DFT results

C15H14BrCuN3O2 (No. 2)
functional: r²SCAN+rVV10
valence-band effective DOS at 300 K: 4.2e+20 cm⁻³
VB1–VB2 splitting in the spin channel of the VBM: 0.01 eV
energy offset to the valence-band maximum of the other spin channel: 0.08 eV

AmRa2K3O6 (No. 12)
functional: r2SCAN
valence-band effective DOS at 300 K: 4.8e+20 cm⁻³
VB1–VB2 splitting in the spin channel of the VBM: 0.01 eV
energy offset to the valence-band maximum of the other spin channel: 0.90 eV

Np3MnNa4N8 (No. 2)
functional: r2SCAN
valence-band effective DOS at 300 K: 6.1e+19 cm⁻³
VB1–VB2 splitting in the spin channel of the VBM: 0.53 eV
energy offset to the valence-band maximum of the other spin channel: 0.79 eV

RhMnKCl6 (No. 149)
functional: r²SCAN+U+rVV10
valence-band effective DOS at 300 K: 6.5e+20 cm⁻³
VB1–VB2 splitting in the spin channel of the VBM: 0.01 eV
energy offset to the valence-band maximum of the other spin channel: 0.18 eV

PdNiF5 (No. 2)
functional: r²SCAN+U
valence-band effective DOS at 300 K: 2.4e+20 cm⁻³
VB1–VB2 splitting in the spin channel of the VBM: 0.53 eV
energy offset to the valence-band maximum of the other spin channel: 0.13 eV

Pu3YLi4S8 (No. 166)
functional: r2SCAN
valence-band effective DOS at 300 K: 1.9e+21 cm⁻³
VB1–VB2 splitting in the spin channel of the VBM: 0.00 eV
energy offset to the valence-band maximum of the other spin channel: 1.64 eV

NbRbCsI6 (No. 5)
functional: r²SCAN+rVV10
valence-band effective DOS at 300 K: 2.6e+20 cm⁻³
VB1–VB2 splitting in the spin channel of the VBM: 0.65 eV
energy offset to the valence-band maximum of the other spin channel: 0.68 eV

TiNa2CsBr6 (No. 1)
functional: r²SCAN+U+rVV10
valence-band effective DOS at 300 K: 3.7e+20 cm⁻³
VB1–VB2 splitting in the spin channel of the VBM: 0.85 eV
energy offset to the valence-band maximum of the other spin channel: 0.94 eV

YCm3(PO4)4 (No. 8)
functional: r2SCAN
valence-band effective DOS at 300 K: 7.4e+20 cm⁻³
VB1–VB2 splitting in the spin channel of the VBM: 0.00 eV
energy offset to the valence-band maximum of the other spin channel: 0.22 eV

C6H8Mn3O10P2 (No. 14)
functional: r²SCAN+rVV10
valence-band effective DOS at 300 K: 3.6e+20 cm⁻³
VB1–VB2 splitting in the spin channel of the VBM: 0.00 eV
energy offset to the valence-band maximum of the other spin channel: 0.75 eV

Cs2CrVS4 (Fddd)
functional: r²SCAN+rVV10
valence-band effective DOS at 300 K: 5.5e+19 cm⁻³
VB1–VB2 splitting in the spin channel of the VBM: 0.02 eV
energy offset to the valence-band maximum of the other spin channel: 1.85 eV

VInMgO4 (No. 76)
functional: r²SCAN+U
valence-band effective DOS at 300 K: 3.6e+20 cm⁻³
VB1–VB2 splitting in the spin channel of the VBM: 0.00 eV
energy offset to the valence-band maximum of the other spin channel: 1.98 eV

NpNa2Cl5 (No. 63)
functional: r²SCAN+rVV10
valence-band effective DOS at 300 K: 1.5e+21 cm⁻³
VB1–VB2 splitting in the spin channel of the VBM: 0.00 eV
energy offset to the valence-band maximum of the other spin channel: 2.38 eV

RhCdLa2O6 (No. 14)
functional: r2SCAN
valence-band effective DOS at 300 K: 6.4e+19 cm⁻³
VB1–VB2 splitting in the spin channel of the VBM: 0.09 eV
energy offset to the valence-band maximum of the other spin channel: 0.24 eV

Co3BiRb2F12 (No. 12)
functional: r²SCAN+U
valence-band effective DOS at 300 K: 5.5e+20 cm⁻³
VB1–VB2 splitting in the spin channel of the VBM: 0.08 eV
energy offset to the valence-band maximum of the other spin channel: 0.42 eV

Ti3Mn5Ca3Sr5O24 (No. 1)
functional: r²SCAN+U
valence-band effective DOS at 300 K: 2.2e+20 cm⁻³
VB1–VB2 splitting in the spin channel of the VBM: 0.00 eV
energy offset to the valence-band maximum of the other spin channel: 0.02 eV